Calculated properties

compound & symmetry & system & functional & result \\
\hline
orthorhombic CsErCdTe$_{3}$ & Cmcm & zirconium substitutional on erbium, at the defect's most favorable μ limit & r2SCAN+rVV10 with HSE06 band edges & E$_{form}$ at the VBM (q = +1) -0.56 eV; E$_{form}$ at the VBM (q = 0) 0.57 eV; E$_{form}$ at the VBM (q = -1) 2.47 eV \\
monoclinic Rb$_{2}$NaAmCl$_{6}$ & C2/m & - & r2SCAN+rVV10 & m$_{h}$* (∥ b) 5.6 m_e; hole eff. mass (17° from ab-plane normal) 25 m_e \\
rhombohedral LaRhP$_{2}$ & R$\bar{3}$m & - & r2SCAN & electric field gradient V$_{zz}$ at P 0.28 ×10²¹ V/m²; η of the EFG at P 0.00 \\
C34H22S4 & C2/m & - & r2SCAN & non-SOC r2SCAN band gap 1.01 eV \\
orthorhombic Y$_{2}$SeS$_{2}$ & Immm & - & r2SCAN+rVV10 & theoretical density 3.91 g cm⁻³; formation energy ΔE$_{cp}$ relative to the most competing phases 13 meV/atom; cohesive energy per atom 5.84 eV/atom \\
Th3P4-type Hf$_{3}$N$_{4}$ & - & - & r2SCAN & formation enthalpy -1.8 eV/atom \\
Ti5V5Si6 & Amm2 & - & r2SCAN & mean Bader charge on titanium atoms 1.16 e; mean Bader charge on vanadium atoms 0.74 e; mean Bader charge on silicon atoms -1.58 e \\
orthorhombic YThSi$_{2}$ & Pmma & (001) slab & r2SCAN & E$_{ad}$ (intact N$_{2}$, r2SCAN) -1.21 eV \\